First-principles data

Ba2Na3Se2Te2 (space group I4/mmm) by DFT (PBEsol) => density of states within about 0.2 eV of the Fermi level 0.633 states/eV per atom
Pb2TiBiSe6 (space group R-3), -2% biaxial strain in the (0001) plane by MS1 => density of states within about 0.2 eV of the Fermi level 0.465 states/eV per atom
In4Te3 (tetraindium tritelluride) (space group R-3m) by HSEsol => density of states within about 0.2 eV of the Fermi level 0.401 states/eV per atom
Au2In2Bi (space group Cmc21), (100)-oriented surface, 8.6 Å film by DFT (r2SCAN) => density of states within about 0.2 eV of the Fermi level 0.354 states/eV per atom